DFT results

- L12 Fe3Pt in Pm-3m, +3% biaxial strain in the (111) plane: MACE-MPA-0 (machine-learned potential) lowest Γ-point phonon frequency excluding acoustic modes (imaginary reported as negative) 115.4 cm-1
- PbIBr in Pnma: r2SCAN+rVV10 and r2SCAN wavenumber of the most intense infrared band 43 cm-1, IR intensity of the most intense mode 183 km/mol, total infrared absorption intensity 460 km/mol, maximum polar LO phonon wavenumber 145 cm-1
- Bi4Si3O12 in I-43d, No. 220: r2SCAN shifted to the HSE06 gap + SOC n(0) 1.99, clamped-ion dielectric permittivity ε(∞) 3.98, refractive index at 589 nm 2.05, Abbe number 27, absorption threshold for vertical transitions at α = 1 μm⁻¹ 4.79 eV, calculated absorption edge offset above Eg 0.07 eV [measured: refractive index = 2.05 (eulytine, at 589 nm)]
- ScH3 in Fm-3m: r2SCAN Sc 3d PDOS at EF (states/eV/Sc atom) 0.72, H 1s PDOS at EF (states/eV/H atom) 0.007
- FeRh4Zn2Si in P4/mmm, No. 123: r2SCAN NN Rh–Si separation 2.54 Å, NN Rh–Zn separation 2.54 Å, NN Fe–Rh separation 2.60 Å
- Mg3V2O8 in R-3m, Mo on V's site: r2SCAN with HSE06 band edges (remark: further charges may be stable) ZPL position for hole capture by a center of charge 0 3.91 eV
- MgZn3Te4 in I-42m, holes: r2SCAN + SOC Seebeck coefficient at 900 K and a carrier concentration of 1e+18 cm⁻³ 632 μV K⁻¹, Seebeck coefficient at 900 K and a carrier concentration of 1e+19 cm⁻³ 435 μV K⁻¹, Seebeck coefficient at 900 K and a carrier concentration of 1e+20 cm⁻³ 244 μV K⁻¹, Seebeck coefficient at 900 K and a carrier concentration of 1e+21 cm⁻³ 96 μV K⁻¹
- La3Bi5O12 in I-43m, No. 217: r2SCAN clamped-ion dielectric permittivity ε(∞) 4.70, ionic dielectric constant 14.2, n 2.17, birefringence Δn 0.000, reflectance in the transparent region below the gap 0.136, electronic polarizability 48.3 Å³ per formula unit